DFT results

- LiCu2Ge (Fm-3m): PBEsol calculated band-gap energy 0.00 eV
- Sr2YTaO6 (P21/c): r²SCAN crystallographic density D<sub>x</sub> 6.38 g/cc, ΔE vs. competing phases -45 meV atom⁻¹, cohesion energy 6.74 eV atom⁻¹
- copper indium iridium sulfide CuIn<sub>3</sub>Ir<sub>2</sub>S<sub>8</sub> (Imm2, no. 44): r²SCAN ion-clamped dielectric constant 9.29, lowest optical phonon frequency 19 cm-1, maximum phonon frequency ω<sub>max</sub> at Γ (with NAC) 393 cm-1, refractive index for light polarised along the slowest principal axis 3.13, average transverse effective charge of indium 3.25 e
- TaAuZn intermetallic (F-43m, no. 216): r²SCAN crystallographic density D<sub>x</sub> 13.17 g/cc, ΔE vs. competing phases 289 meV atom⁻¹, cohesion energy 4.19 eV atom⁻¹
- Cl3 Nb1 S1 (P2/c, no. 13): HSE06 calculated band-gap energy 1.95 eV
- Cs2GeP2 (Ibam): r²SCAN total magnetic moment per atom 0.00 Bohr magnetons per atom
- Li3Ag2H3 (I4/mmm): vdW-DF3-opt2 formation energy -0.30 eV atom⁻¹
- AcPtIn<sub>2</sub> intermetallic (Cmcm, no. 63): r²SCAN crystallographic density D<sub>x</sub> 10.60 g/cc, cohesion energy 4.35 eV atom⁻¹, DOS at E<sub>F</sub> 0.51 per eV per atom